First-principles data

Compound; Space group; Method; Electrons' conductivity mass on HSE06's bands [mₑ]
PdPr₂BaO₅; P4/mbm; a thermal average over PBEsol's bands (fitted to HSE06's); 2.713
AlRb₆Sb₃; P2₁/m; a thermal average over PBEsol's bands (fitted to HSE06's); 0.234